Simulation summary

monoclinic As1 Ga1 Te1 [P2$_1$, No. 4] | rev-vdW-DF2 | calculated minimum vertical gap of the isolated monolayer minus its band gap 0.46 eV | single-layer E$_{vac}$ − E$_{VBM}$ (E$_{vac}$ − E$_F$ for a metal) 5.39 eV | vacuum level offset ΔE$_{vac}$ between the two sides of an isolated layer 0.00 eV | calculated band gap increase from bulk to freestanding monolayer 0.58 eV | areal magnetization of an isolated monolayer 0 μB per nm²
hexagonal H1 Nb1 Se2 [P6$_3$/mmc, No. 194] | vdW-DF-cx | calculated minimum vertical gap of the isolated monolayer minus its band gap 0.39 eV | single-layer E$_{vac}$ − E$_{VBM}$ (E$_{vac}$ − E$_F$ for a metal) 6.14 eV | vacuum level offset ΔE$_{vac}$ between the two sides of an isolated layer 0.00 eV | calculated band gap increase from bulk to freestanding monolayer 0.93 eV | areal magnetization of an isolated monolayer 0 μB per nm²
rhombohedral Cl1 O1 Y1 [R-3m, No. 166] | r2SCAN+D4 | calculated minimum vertical gap of the isolated monolayer minus its band gap 0.34 eV | single-layer E$_{vac}$ − E$_{VBM}$ (E$_{vac}$ − E$_F$ for a metal) 8.32 eV | vacuum level offset ΔE$_{vac}$ between the two sides of an isolated layer 0.00 eV | calculated band gap increase from bulk to freestanding monolayer 0.09 eV | areal magnetization of an isolated monolayer 0 μB per nm²
orthorhombic Cl1 Ge1 N1 [Pca2$_1$, No. 29] | rev-vdW-DF2 | calculated minimum vertical gap of the isolated monolayer minus its band gap 0.00 eV | single-layer E$_{vac}$ − E$_{VBM}$ (E$_{vac}$ − E$_F$ for a metal) 7.56 eV | vacuum level offset ΔE$_{vac}$ between the two sides of an isolated layer 0.00 eV | calculated band gap increase from bulk to freestanding monolayer 0.16 eV | areal magnetization of an isolated monolayer 0 μB per nm²
Be2(BH4)F3 [P-1] | r2SCAN+rVV10 | calculated minimum vertical gap of the isolated monolayer minus its band gap 0.00 eV | single-layer E$_{vac}$ − E$_{VBM}$ (E$_{vac}$ − E$_F$ for a metal) 8.79 eV | vacuum level offset ΔE$_{vac}$ between the two sides of an isolated layer 0.00 eV | calculated band gap increase from bulk to freestanding monolayer 0.16 eV | areal magnetization of an isolated monolayer 0 μB per nm²
rhombohedral In1 Sb1 Se6 Si2 [R3, No. 146] | rev-vdW-DF2 | calculated minimum vertical gap of the isolated monolayer minus its band gap 0.40 eV | single-layer E$_{vac}$ − E$_{VBM}$ (E$_{vac}$ − E$_F$ for a metal) 5.77 eV | vacuum level offset ΔE$_{vac}$ between the two sides of an isolated layer 0.00 eV | calculated band gap increase from bulk to freestanding monolayer 0.16 eV | areal magnetization of an isolated monolayer 0 μB per nm²